Q: What does r²SCAN+rVV10 with HSE06 band edges give for the chlorine vacancy in triclinic TaI2Cl3 (P-1) (chemical potentials from equilibrium with the compound's decomposition products, position 2i, (x, y, z) = (0.27, 0.0, 0.25)) (remark: further charges may be stable)?
A: The defect formation energy E^f for a mid-gap Fermi level is 0.58 eV.

Q: What does MACE-MPA-0 (machine-learned potential) give for tetragonal Fe4Co3Ni (I4/mmm)?
A: The elastic stiffness constant C44 is 139.6 GPa, the isotropic Poisson ratio (VRH) is 0.306, the polycrystalline longitudinal sound velocity is 6.195 km s⁻¹, the transverse sound velocity vt of the polycrystalline aggregate is 3.277 km s⁻¹ and the Debye temperature from elastic wave velocities is 480.5 K.

Task: estimate the r²SCAN+rVV10 result for rhombohedral CaAgCl3 (R3c).
Answer: elastic shear modulus 9 GPa and Young's modulus 25 GPa

Task: estimate the LDA+SOC result for hexagonal NiSnO2 (P6_3/mmc) (remark: not the ground state).
Answer: net spin moment 0.34 μB per atom

Task: estimate the r²SCAN+rVV10 with HSE06 band edges result for a native sulfur interstitial in orthorhombic La4Bi2S9 (Pnma) (in the growth limit that most favours this defect) (remark: further charges may be stable).
Answer: defect formation energy E^f for a mid-gap Fermi level 1.50 eV

Task: estimate the PBEsol+DMFT at 600 K result for trigonal BaAg2MnV2O8 (P-3).
Answer: magnetic-ion character at the poorer band edge in DMFT, set to 0 if gapless or if a wide band determines the gap 1 %

Task: estimate the r²SCAN with HSE06 band edges result for H on O's site in HfO2 (Pca21) (site 4a at 0.23 0.96 0.75) (remark: further charges may be stable).
Answer: zero-phonon transition energy for hole capture by the q = -1 defect 4.79 eV, lattice relaxation energy for hole capture by the -1 charge state 1.45 eV, free-to-bound emission peak (radiative hole capture, initial q = -1) 3.34 eV and full width at half maximum of the emission band at 300 K for hole capture at charge -1 0.72 eV

Task: estimate the r²SCAN result for tetragonal Pa3Hg (P4/mmm).
Answer: plasma frequency 5.48 eV, root mean square (RMS) electron velocity on the Fermi surface 4.07 ×10⁵ m/s, bulk resistivity × electron mean free path 7.48 ×10⁻¹⁶ Ω m², smallest principal plasma frequency 5.12 eV, maximum plasma frequency 6.13 eV and ρλ along the most favorable axis 5.91 ×10⁻¹⁶ Ω m²